Calculated properties

Calculations on a sheet of BN (P-6m2) (3 layers) with DFT-LDA yield a cleaving energy of 0.16 J/m^2. With DFT (r2SCAN), we obtain for Pd2Cu2Au (P4/nmm) an E<sub>form</sub> of -0.10 eV per atom. Calculations on orthorhombic NaNb<sub>2</sub>H<sub>7</sub> (#63) with DFT (PBE) yield a V/N of 8.2 A^3/atom. Calculations on Sr2HgPb (Fm-3m) with r²SCAN+rVV10 yield an E<sub>form</sub> of -0.73 eV per atom. With DFT (PBE), we obtain for Y2Ga2AlInN6 (P1) (-0.8% biaxial strain in the (001) plane) a directional harmonic mean hole mass ⟨1/m<sub>h</sub>*⟩⁻¹ of 1.540 m₀, a total energy per atom referenced to zero strain of 1.400 meV atom⁻¹ and a ⟨σ<sub>∥</sub>⟩ (tension positive) of -2.006 GPa. Calculations on tetragonal KTlCl<sub>2</sub> (#123) with r²SCAN+rVV10 yield a wavenumber of the lowest optical phonon at the Γ point of 32 cm-1, a highest Γ-point phonon frequency including LO–TO splitting of 196 cm-1 and a mean polar phonon frequency of 78 cm-1. Calculations on LiTbW2O8 (P2) with DFT (r2SCAN) (remark: without LO-TO splitting) yield a top zone-centre optical mode of 923 cm-1. Calculations on Sr2CoTaO6 (Fm-3m, cubic) with evGW0 yield a calculated bandgap of 2.66 eV.